{"compound": "rhombohedral ZnGaON", "space_group": "R3m", "method": "HSE06", "remark": "or more", "minimum vertical separation between the two lowest conduction bands near the CBM (HSE06) [eV]": 3}